DFT results

r2SCAN gives BaGa2MoS6 (space group Pc) a unit cell volume of 2030 Å³ and a number of atoms in the cell of 80.